Calculated properties

- Ca4RhGa [C2/c]: r2SCAN interband ε2 (3 eV) 5.9, interband ε2 (5 eV) 4.1
- Pd3Si [C2/m]: r2SCAN interband ε2 (0.5 eV) 71, interband ε2 (0.75 eV) 58, interband ε2 (1 eV) 48, interband ε2 (1.25 eV) 40, interband ε2 (1.5 eV) 32, interband ε2 (2 eV) 25
- La6Au5Sn [Cmmm]: r2SCAN interband ε2 (3 eV) 6.8, interband ε2 (5 eV) 8.2
- Y3ZnAl3Sn2 [P-62m]: r2SCAN interband ε2 (3 eV) 19, interband ε2 (5 eV) 5.8
- CuSn2S4 [No. 227]: r2SCAN interband ε2 (3 eV) 5.7, interband ε2 (5 eV) 10
- Sr2Cu4AgSb3 [No. 115]: r2SCAN interband ε2 (3 eV) 13, interband ε2 (5 eV) 6.6
- VCrP2 [P-3m1]: r2SCAN interband ε2 (3 eV) 12, interband ε2 (5 eV) 11
- In2GaBi2 [No. 72]: r2SCAN+rVV10 interband ε2 (0.5 eV) 194, interband ε2 (0.75 eV) 108, interband ε2 (1 eV) 85, interband ε2 (1.25 eV) 67, interband ε2 (1.5 eV) 46, interband ε2 (2 eV) 26
- Ta2NbGe [Cmcm]: r2SCAN interband ε2 (0.5 eV) 58, interband ε2 (0.75 eV) 45, interband ε2 (1 eV) 37, interband ε2 (1.25 eV) 32, interband ε2 (1.5 eV) 28, interband ε2 (2 eV) 23
- TiAl2Si [No. 139]: r2SCAN interband ε2 (3 eV) 26, interband ε2 (5 eV) 18
- Cu2AuAlS4 [I-42m]: r2SCAN interband ε2 (0.5 eV) 43, interband ε2 (0.75 eV) 20, interband ε2 (1 eV) 9.5, interband ε2 (1.25 eV) 4.7, interband ε2 (1.5 eV) 2.0, interband ε2 (2 eV) 0.59
- Ti4NbCo3 [Pmmm]: r2SCAN interband ε2 (0.5 eV) 56, interband ε2 (0.75 eV) 37, interband ε2 (1 eV) 35, interband ε2 (1.25 eV) 30, interband ε2 (1.5 eV) 32, interband ε2 (2 eV) 28
- Sc2PtAg [P4/mmm]: r2SCAN interband ε2 (3 eV) 5.5, interband ε2 (5 eV) 11
- ScMgTi2N [P4/mmm]: r2SCAN interband ε2 (0.5 eV) 27, interband ε2 (0.75 eV) 32, interband ε2 (1 eV) 32, interband ε2 (1.25 eV) 24, interband ε2 (1.5 eV) 18, interband ε2 (2 eV) 19
- ScRhAgAu [No. 47]: r2SCAN interband ε2 (0.5 eV) 6.1, interband ε2 (0.75 eV) 10, interband ε2 (1 eV) 22, interband ε2 (1.25 eV) 35, interband ε2 (1.5 eV) 51, interband ε2 (2 eV) 38
- Sr2Mg3InSn4 [No. 115]: r2SCAN interband ε2 (3 eV) 19, interband ε2 (5 eV) 4.3
- Y4Se3 [R-3m]: r2SCAN+rVV10 interband ε2 (0.5 eV) 69, interband ε2 (0.75 eV) 57, interband ε2 (1 eV) 47, interband ε2 (1.25 eV) 29, interband ε2 (1.5 eV) 15, interband ε2 (2 eV) 6.7
- CaAg2 [No. 63]: r2SCAN interband ε2 (0.5 eV) 80, interband ε2 (0.75 eV) 61, interband ε2 (1 eV) 28, interband ε2 (1.25 eV) 16, interband ε2 (1.5 eV) 11, interband ε2 (2 eV) 6.9
- La3CuAu2In3 [No. 189]: r2SCAN interband ε2 (0.5 eV) 71, interband ε2 (0.75 eV) 48, interband ε2 (1 eV) 45, interband ε2 (1.25 eV) 35, interband ε2 (1.5 eV) 29, interband ε2 (2 eV) 21
- SrFe2Ga9 [No. 191]: r2SCAN interband ε2 (3 eV) 24, interband ε2 (5 eV) 9.9
- Ta5Cu4Ge4 [No. 87]: r2SCAN interband ε2 (3 eV) 15, interband ε2 (5 eV) 12
- Sc2Ru2Ga [No. 127]: r2SCAN interband ε2 (3 eV) 20, interband ε2 (5 eV) 7.6
- Pd4Al3 [R-3]: r2SCAN interband ε2 (0.5 eV) 90, interband ε2 (0.75 eV) 28, interband ε2 (1 eV) 14, interband ε2 (1.25 eV) 8.7, interband ε2 (1.5 eV) 6.9, interband ε2 (2 eV) 6.3
- cubic perovskite strontium ferrate(IV): r2SCAN+U interband ε2 (0.5 eV) 3.8, interband ε2 (0.75 eV) 4.5, interband ε2 (1 eV) 6.0, interband ε2 (1.25 eV) 7.6, interband ε2 (1.5 eV) 3.8, interband ε2 (2 eV) 4.2
- SrCaNi4Si2 [No. 187]: r2SCAN interband ε2 (0.5 eV) 13, interband ε2 (0.75 eV) 5.8, interband ε2 (1 eV) 4.9, interband ε2 (1.25 eV) 9.6, interband ε2 (1.5 eV) 14, interband ε2 (2 eV) 9.5
- V8CN2 [No. 12]: r2SCAN interband ε2 (3 eV) 21, interband ε2 (5 eV) 8.6
- LaPt2Sb2 [No. 11]: r2SCAN interband ε2 (0.5 eV) 70, interband ε2 (0.75 eV) 51, interband ε2 (1 eV) 30, interband ε2 (1.25 eV) 19, interband ε2 (1.5 eV) 14, interband ε2 (2 eV) 17
- FeCo [No. 65]: r2SCAN interband ε2 (3 eV) 18, interband ε2 (5 eV) 5.0
- HfZrAl2 [P4/mmm]: r2SCAN interband ε2 (0.5 eV) 51, interband ε2 (0.75 eV) 37, interband ε2 (1 eV) 22, interband ε2 (1.25 eV) 17, interband ε2 (1.5 eV) 17, interband ε2 (2 eV) 16
- Ca2Ga2Sn [Cmmm]: r2SCAN interband ε2 (0.5 eV) 21, interband ε2 (0.75 eV) 21, interband ε2 (1 eV) 26, interband ε2 (1.25 eV) 22, interband ε2 (1.5 eV) 16, interband ε2 (2 eV) 13
- AgIn5Ga2 [No. 63]: r2SCAN interband ε2 (0.5 eV) 196, interband ε2 (0.75 eV) 99, interband ε2 (1 eV) 70, interband ε2 (1.25 eV) 55, interband ε2 (1.5 eV) 36, interband ε2 (2 eV) 18
- La2Rh3InAs4 [No. 115]: r2SCAN interband ε2 (0.5 eV) 49, interband ε2 (0.75 eV) 30, interband ε2 (1 eV) 24, interband ε2 (1.25 eV) 20, interband ε2 (1.5 eV) 17, interband ε2 (2 eV) 16